DFT results

| formula | theory | remark | calculated electronic band gap ignoring tail states [eV] |
|---|---|---|---|
| amorphous germanium-arsenic-selenium (5 at.% Ge, 51 at.% As and 44 at.% Se) | HSE06 | a learned potential made the glass | 1.986 |
| amorphous As29Ge26S28.4Se16.6 | r2SCAN+D3 | a learned potential made the glass | 1.553 |
| amorphous Ge28Si10Ga5Te29.1S27.9 | HSE06 | a learned potential made the glass | 1.883 |
| amorphous Si20Ge5S75 | HSE06 | a learned potential made the glass | 3.64 |